Computed values

band alignment in G0W0 (on r2SCAN's bands) predicts that a (10-14)-oriented surface of HoNaTe2 (space group R-3m, rhombohedral) (remark: about 1.8 eV less on a face of like energy; 4f levels left out) has a surface IP (G0W0) of 5.83 eV and an E_vac − E_CBM (G0W0, most stable face) of 3.40 eV. r2SCAN+rVV10 predicts that C4H2CuN2O2 (space group C2/c, monoclinic) has a calculated minimum direct band gap of 1.80 eV. rSCAN predicts that CaS4Sr3 (space group Pm-3m, cubic) has an E_form of -2.43 eV atom⁻¹. r2SCAN + spin-orbit coupling gives Co5ZnGe3 (space group P63/mcm) a μ₀M_spin of 0.50 T. r2SCAN meta-GGA gives Na2NpS3 (space group C2/m, monoclinic) a magnitude of the spin contribution to the neptunium magnetic moment in the presence of SOC of 2.77 μ_B. TASK gives AsBeLi (space group P63/mmc, hexagonal) an electron band mass of 0.31 mₑ. r2SCAN+rVV10 gives C24H32N6O2S4 (space group P-1, triclinic) an E_form of -0.09 eV atom⁻¹. PET-MAD-S 1.6 (machine-learned potential) gives Al4Ga2N3P3 (space group P3m1, trigonal) a mean atomic volume of 15.0 Å³ per atom.